Computed values

Compound & Space group & Theory & Reflectivity (450 nm) [%] & Reflectivity (550 nm) [%] & Reflectivity (633 nm) [%] & Reflectivity (650 nm) [%] \\
\hline
Sr$_2$ScMg$_3$Sn$_4$ & P-4m2 & DFT (r2SCAN) & 49 & 47 & 45 & 45 \\
Nb4Ir5Al & P4/mmm & DFT (r2SCAN) & 57 & 56 & 51 & 50 \\
ScTiRh$_2$ & P4/mmm & DFT (r2SCAN) & 42 & 41 & 51 & 52 \\
Rh5Ir2Pt & I4/mmm & DFT (r2SCAN) & 77 & 81 & 81 & 81 \\
HfIrCu$_4$ & F-43m & DFT (r2SCAN) & 53 & 49 & 49 & 49 \\
HfNbZn2 & P4/mmm & DFT (r2SCAN) & 48 & 46 & 46 & 47 \\
La$_2$PdZn$_2$ & C2/m & DFT (r2SCAN) & 52 & 60 & 62 & 63 \\
Pt$_2$AsTe & R3m & r2SCAN+rVV10 & 57 & 63 & 67 & 67 \\